formula, symmetry, system, method, remark, result, measured
Zr2VAgN, P4/mmm, -, r²SCAN, -, bare intraband plasma frequency ħω_p 3.12 eV; lowest principal unscreened plasma frequency 2.53 eV; lowest volume plasmon energy E_p 13.27 eV; solar-weighted absorptance of an optically thick sample 47 %; T_vis of a 10 nm film 20 %; width of the hyperbolic region 0.00 eV, -
Al1 In1 Si2 Te6, I4/mcm, -, r2SCAN+rVV10, -, E_form -0.2 eV/atom, -
Co1 Ga4 La1, Pmma, -, r²SCAN, -, imaginary dielectric function ε_2 (interband only) at 3 eV 20; imaginary dielectric function ε_2 (interband only) at 5 eV 9.9, -
Ta3VO8, Cm, -, r²SCAN, -, max. atomic moment 1.86 Bohr magnetons; μ_0M_s 0.00 T; abs(P(E_F)) 0.00 %; energy change from FM to the most stable non-FM ordering -20 meV per magnetic atom, -
In1 Ta8, I4/mmm, -, LDA, -, V/N 18 Å³ per atom, -
CdI2-type NiO2, -, "substitutional Zn on the Ni site (ZnNi), 5.56% Zn substitution", HSE06+D3(BJ), -, theoretical energy separation between the highest filled and lowest empty states 1.101 eV; cell spin magnetic moment 2 Bohr magnetons; highest spin magnetic moment among all atomic sites 0.323 Bohr magnetons, -
cobaltoblödite (Na2Co(SO4)2·4H2O), -, -, r2SCAN+U, -, net spin moment 0.1 μB per atom, -
Pd1 Se4 V1, Cm, -, r2SCAN+rVV10, -, NN V–Se separation 2.36 Å; NN Pd–Se separation 2.49 Å, -
N4 Ta3 W3, P4mm, -, PET-OMat-S (machine-learned potential), -, lowest zone-center optical phonon frequency (negative if imaginary) 66.75 1/cm, -
Zn(NO3)2·2H2O, P21/c, -, r2SCAN+rVV10, -, "K/μ 1.71; longitudinal wave velocity 4.58 km/s; shear sound velocity 2.62 km/s; average sound velocity 2.91 km/s; characteristic Debye temperature Θ 413 K; κ_L,min 1.2 W m⁻¹ K⁻¹", -
Sn2Ge2O7, P-1, -, r²SCAN, -, shear elastic modulus 41.1 GPa; Young's modulus 106 GPa; lateral contraction ratio ν 0.29; density ρ 5.48 g/cm^3; bulk modulus 82.4 GPa; universal elastic anisotropy index 0.89, -
BiMnPaO6, P312, -, r2SCAN+U shifted to the HSE06 gap, -, theoretical onset energy in excess of the band gap E_g 0.32 eV; direct-transition absorption onset at α = 10 × 10⁴ cm⁻¹ 3.16 eV; α_dir(589 nm) 2.4 per μm; limiting efficiency of a 0.5-micrometre-thick solar cell based on the direct absorption spectrum 17.8 %, -
Ba2CuO2Cl, R-3m, electrons, HSE06 with spin–orbit coupling, -, S at carrier concentration 1e+18 cm⁻³ and T = 900 K -751 uV/K; S at carrier concentration 1e+19 cm⁻³ and T = 900 K -553 uV/K; S at carrier concentration 1e+20 cm⁻³ and T = 900 K -355 uV/K; S at carrier concentration 1e+21 cm⁻³ and T = 900 K -160 uV/K, -
Ni3PdO6, R3, at 600 K, r2SCAN+U, -, phononic part of the thermal conductivity 8.8 W m⁻¹ K⁻¹; k_L (no isotope scattering) 8.9 W m⁻¹ K⁻¹; lattice thermal conductivity at a grain size of 100 nm 6.1 W m⁻¹ K⁻¹; lattice thermal diffusivity α_L 2.2 mm²/s; constant-volume volumetric heat capacity ρc_v 3.93 MJ/(m³ K); C_v-weighted anharmonic phonon linewidth as % of frequency 2.0, -
C6H6ClN3, P2_1/c, -, r2SCAN+rVV10, -, NN H–N separation 1.01 Å; NN C–H separation 1.08 Å; NN C–N separation 1.16 Å; nearest-neighbour spacing d(C–C) 1.36 Å; NN H–Cl separation 2.07 Å, -
Ag1 Ga2 Li1 Te4, I-4, -, "the study of doping limits (r2SCAN+rVV10, against HSE06's band edges)", -, "n-type doping limit (E_CBM − E_F) 0.91 eV; lowest Fermi level attainable by p-type doping, referenced to the VBM -0.01 eV", -
"orthorhombic magnesium heptaboride (011)/hexagonal molybdenum diselenide (0001), lattice match 2", -, -, r2SCAN+rVV10 with HSE06 band edges, -, band offset VBM(film) − VBM(substrate) 0.0435 eV; band offset CBM(film) − CBM(substrate) 0.795 eV, -
amorphous WO3, -, "interstitial F, mean over sites", HSE06, this method missed its lab check; a learned potential made the glass, ε_vert(0→-1) − E_VBM 2.91 eV; vertical (Franck–Condon) 0 → -1 transition level below the CBM 0.85 eV, -
Z-phase CrNbN, -, -, r²SCAN, -, "Cr 3d orbital occupancy per atom 5.0; chromium 3d band centre (filled states only, Fermi level at zero) -2.37 eV; Nb 4d orbital occupancy per atom 3.6; niobium 4d band centre (filled states only, Fermi level at zero) -4.06 eV; N 2p orbital occupancy per atom 4.1; nitrogen 2p band centre (filled states only, Fermi level at zero) -5.95 eV", -
Cu1 K1 Se3 Y1, P2_1/m, -, r2SCAN+rVV10, -, principal EFG component V_zz at the Cu site -5.03 ×10²¹ V/m²; EFG asymmetry parameter η at the Cu site 0.58; Cu quadrupolar coupling constant C_Q (absolute value) 26.8 MHz; max. NQR freq. (Cu) 14.1 MHz, -
hexagonal tantalum disilicide (0001) deposited on hexagonal niobium nitride (10-10), -, -, r2SCAN+rVV10, -, ideal work of separation 2.96 J/m²; smallest cross-interface atomic separation 1.80 Å; contact potential difference Φ(film) − Φ(substrate) -1.20 eV, -
Al5 Mg2, C2/c, -, r²SCAN, -, optical reflectivity R at 450 nm 91 %; optical reflectivity R at 550 nm 91 %; optical reflectivity R at 633 nm 90 %; optical reflectivity R at 650 nm 90 %, -
Ga2 Mn1 Pd1, P4/mmm, "(110)-oriented surface, 5.9-Å-thick slab", HSE06, -, theoretical band gap E_g 0.0 eV, -
PbCo(SeO3)2, Pna21, -, r2SCAN+U, -, shear elastic modulus 30.7 GPa; Young's modulus 78.5 GPa; lateral contraction ratio ν 0.28; density ρ 6.16 g/cm^3; bulk modulus 56.9 GPa; universal elastic anisotropy index 0.84, "PbCo(SeO3)2 (α, orthorhombic): density = 6.205 g/cm³ (single crystal, calculated from X-ray cell)"